According to optB88-vdW, AuCu3-type YPt$_{3}$ has a unit cell volume of 70.21 Å³, a number of atoms in the cell of 4 and a volume per atom of 17.55 Å³.
According to LDA, MgGa (space group R$\bar{3}$m) has a cell volume V (hexagonal axes, Z = 3) of 113.3 Å³.
At the r2SCAN level, CePt$_{4}$Be$_{4}$ (space group P4$_{2}$/nmc) shows a volume of the unit cell (Z = 2) of 252.7 Å³.
At the PBEsol level, Ti$_{3}$NbRu$_{4}$ (space group P4/mmm) shows a unit cell volume of 115.6 Å³ and a number of formula units Z of 1.
At the PET-MAD-S 1.6 (machine-learned potential) level, Ga3Al2P4Sb (space group R3m) shows a volume of the conventional unit cell (hexagonal axes) of 657.1 Å³ and a number of formula units Z of 3.
According to PET-OMAD-S (machine-learned potential), Cs$_{3}$TlPb$_{4}$Br$_{12}$ (space group Pm) has a volume of the conventional unit cell of 712.2 Å³ and a number of atoms in the cell of 20.
According to PBEsol, V2Co3 (space group I4/mmm) has a cell volume V (Z = 2) of 111.0 Å³ and a volume per atom of 11.10 Å³.
At the PBE level, OsOCl$_{4}$ (space group I4) shows a unit cell volume of 409.8 Å³ and a number of formula units Z of 2.
At the PBE level, WRuO$_{4}$ (space group Pmmm) shows a unit cell volume of 133.1 Å³, a number of formula units Z of 2 and a volume per atom of 11.09 Å³.
According to r2SCAN, Ti$_{6}$Mn$_{4}$FeRu (space group I4/mmm) (remark: doubtful) has a unit cell volume (Z = 2) of 330.0 Å³.
According to r2SCAN+rVV10, MgHBr (space group C2/m) has a unit cell volume of 222.1 Å³ and a number of atoms in the cell of 12.
According to MS-B86bl, Mn$_{4}$AlC (space group I422) has a unit cell volume of 118.8 Å³, a number of formula units Z of 2 and a volume per atom of 9.899 Å³.
At the MACE-MPA-0 (machine-learned potential) level, Ba2IrS6 (space group Fm-3m) shows a volume of the unit cell of 849.6 Å³ and a number of formula units Z of 4.
According to SevenNet-l3i5 (machine-learned potential), Zr$_{2}$Se (space group P$\bar{3}$m1) has a conventional cell volume of 66.73 Å³, a number of atoms in the cell of 3 and a volume per atom of 22.24 Å³.
At the SCAN level, LuAg$_{2}$In (space group Fm$\bar{3}$m) shows a unit-cell volume of 316.7 Å³ and a number of formula units Z of 4.
According to PBEsol, RuIr3 (space group Pmmm) has a cell volume V (Z = 1) of 55.44 Å³.
According to vdW-DF-cx, NbRu$_{2}$In (space group Fm$\bar{3}$m) has a conventional cell volume of 254.3 Å³ and a number of formula units Z of 4.
At the GFN1-xTB (tight binding) level, Ga3BP4 (space group P-4m2) shows a volume of the unit cell (8 atoms) of 158.3 Å³.
According to r2SCAN+rVV10, InGaSe (space group P2$_{1}$/m) has a cell volume of 1213 Å³ and a number of formula units Z of 16.
At the GFN1-xTB (tight binding) level, tungsten trisulfide (WS$_{3}$) (space group Pm$\bar{3}$m) shows a unit cell volume (Z = 1) of 101.8 Å³ and a volume per atom of 25.44 Å³.
At the PBE level, AlB2-type hafnium diboride shows a cell volume (Z = 1) of 29.97 Å³.
At the PBEsol level, rubidium tetrachloromanganate(II) (Rb$_{2}$MnCl$_{4}$) (space group I4/mmm) (remark: not the ground state) shows a unit-cell volume of 398.2 Å³, a number of formula units Z of 2 and a volume per atom of 28.44 Å³.
According to BEEF-vdW, Cr3WB4 (space group Pc) has a unit cell volume (16 atoms) of 143.3 Å³ and a volume per atom of 8.956 Å³.
According to HSE06, η-diiron carbide (remark: doubtful) has a unit cell volume (6 atoms) of 58.96 Å³ and a volume per atom of 9.826 Å³.
At the PET-OMat-S (machine-learned potential) level, LiCd (space group P$\bar{6}$m2) shows a unit cell volume of 40.20 Å³, a number of formula units Z of 1 and a volume per atom of 20.10 Å³.
At the MACE-MPA-0 (machine-learned potential) level, CaMn$_{2}$PAs (space group P3m1) shows a unit cell volume (5 atoms) of 90.19 Å³.
At the OFR2 level, Ti$_{4}$CoPd (space group Cmmm) shows a cell volume V (Z = 2) of 177.8 Å³ and a volume per atom of 14.82 Å³.
At the r2SCAN level, K$_{3}$Tb$_{2}$YO$_{6}$ (space group C2/m) shows a conventional cell volume (Z = 2) of 387.8 Å³.
According to MACE-MPA-0 (machine-learned potential), Fe$_{2}$Sc$_{3}$InS$_{8}$ (space group R$\bar{3}$m) has a cell volume (hexagonal axes) of 883.5 Å³ and a number of atoms in the cell of 42.
At the GFN1-xTB (tight binding) level, HfGeSi$_{4}$N$_{8}$ (space group Pm) shows a cell volume of 170.5 Å³ and a number of atoms in the cell of 14.
At the HSE06 level, Sr2ScO3F (space group P4/nmm) shows a volume of the conventional unit cell (14 atoms) of 212.2 Å³.
According to rev-vdW-DF2, Ge3Sn (space group R3m) has a cell volume (hexagonal axes) of 327.6 Å³ and a number of formula units Z of 3.